interface between Rh(001) and wolframite-type InTaO$_4$($\bar{1}$11) by r2SCAN+rVV10 (remark: this method failed a lab check: a work of adhesion's change between two substrates) → separation work 1.56 J m⁻², work of adhesion (capped at twice the metal surface energy) 1.56 J m⁻², Young's contact angle 120 degrees
Cu(110) covered by NiB(010), lattice match 2 by r2SCAN+rVV10 → ideal work of separation (W$_{sep}$) 3.00 J m⁻², minimum atom–atom distance between film and substrate 2.01 Å, ΔΦ (film relative to the substrate) 0.607 eV
Cs$_2$TeCl$_6$(111) covered by K$_2$Se$_3$(110) by r2SCAN+rVV10 → ideal work of separation (W$_{sep}$) 0.227 J m⁻², minimum atom–atom distance between film and substrate 3.23 Å, interface dipole Δ 0.412 eV
CdO(100) covered by InGaN$_2$(010) [wurtzite (10-10)] by r2SCAN+rVV10 → ideal work of separation (W$_{sep}$) 1.46 J m⁻², minimum atom–atom distance between film and substrate 2.20 Å, interface dipole Δ 1.09 eV
InGaO$_3$(11$\bar{2}$0) covered by ErAs(100) by r2SCAN+rVV10 (remark: this method failed a lab check: work of separation) → ideal work of separation (W$_{sep}$) 2.43 J m⁻²
P-3m1 Co2AlSi2(01-11) on P-4m2 Si3Ge(112) [diamond structure (110)] by r2SCAN+rVV10 (remark: this method failed a lab check: work of separation) → ideal work of separation (W$_{sep}$) 2.59 J m⁻²
hexagonal CdS(11$\bar{2}$0) covered by ferroelectric orthorhombic HfO$_2$(100) by r2SCAN+rVV10 → ideal work of separation (W$_{sep}$) 0.506 J m⁻², minimum atom–atom distance between film and substrate 2.27 Å, interface dipole Δ -0.525 eV
InGaAs$_2$(100) [zincblende (110)] covered by TiS$_3$(001) by r2SCAN+rVV10 → ideal work of separation (W$_{sep}$) 0.30 J m⁻², minimum atom–atom distance between film and substrate 3.47 Å, interface dipole Δ 0.15 eV
R-3m CuInO2(01-12) on P63mc CdS(10-10) by r2SCAN+rVV10 → ideal work of separation (W$_{sep}$) 0.697 J m⁻², minimum atom–atom distance between film and substrate 2.31 Å, interface dipole Δ -0.413 eV